Within r2SCAN, Cs2NaNbOF5 [I4mm] is found to have a net magnetization of 0.00 μ_B/atom.

Zn3Fe2Al4O12 (zinc iron aluminum oxide) [C2/m] was studied in r2SCAN+U, where its net magnetization equals 0.00 μ_B/atom.

Within r2SCAN+rVV10, Cs2BeCrSe4 (cesium beryllium chromium selenide) [Fddd] is found to have a net magnetization of 0.25 μ_B/atom.

Within rSCAN, the Hf-V-Ru compound Hf2VRu [P4/mmm] (remark: not the ground state) is found to have a net magnetization of 0.70 μ_B/atom.

C6H8MnO4S2 [P21212] was studied in r2SCAN+rVV10, where its net magnetization equals 0.00 μ_B/atom.

trisodium oxybromide antiperovskite was studied in r2SCAN, where its net magnetization equals 0.00 μ_B/atom.

Cu3V2F12·12H2O [P-1] was studied in r2SCAN+U, where its net magnetization equals 0.02 μ_B/atom.

Within HSE06, Sr6La2Al5Ta3O24 [R-3m] is found to have a net magnetization of 0.00 μ_B/atom.

Within r2SCAN+SOC, the Co-Pt compound CoPt7 [Fm-3m] (-2% biaxial strain in the (001) plane) (remark: doubtful) is found to have a net magnetization of 0.52 μ_B/atom.

Y2Co6Al3B [P-6m2] (-3% uniaxial strain along [0001], other dimensions held) was studied in r2SCAN (remark: doubtful), where its net magnetization equals 0.28 μ_B/atom.

Within r2SCAN+U, Ni3Mo2O8(SeO3) [P-1] is found to have a net magnetization of 0.35 μ_B/atom.

Within r2SCAN+rVV10, GeIrTe [P213] is found to have a net magnetization of 0.00 μ_B/atom.